At the DFT (PBE) level, S3SnSr [#186] shows a unit cell volume of 265.7 Å³ and a number of atoms in the cell of 10.
At the DFT (PBE) level, bcc In shows a unit cell volume of 54.94 Å³ and a number of atoms in the cell of 2.
According to r2SCAN meta-GGA, Al2Ir2NiZnZr3 [#38] has a unit cell volume (18 atoms) of 300.6 Å³.
According to r²SCAN+D4, Cl3F6Sb [#2] has a unit cell volume of 361.4 Å³ and a number of formula units Z of 2.
At the DFT (PBEsol) level, Ba3O14 [#65] shows a unit cell volume of 491.0 Å³ and a number of atoms in the cell of 34.
According to r2SCAN meta-GGA, TaO(PO4) [P-4m2] has a unit cell volume (Z = 2) of 164.2 Å³.
At the DFT (PBE) level, Hg4Se5Zn [#160] shows a unit cell volume (hexagonal axes) of 876.9 Å³ and a number of formula units Z of 3.
At the RPBE level, Ni2Pt2GeSi3 [Pm] shows a unit cell volume of 116.4 Å³, a number of formula units Z of 1 and a volume per atom of 14.55 Å³.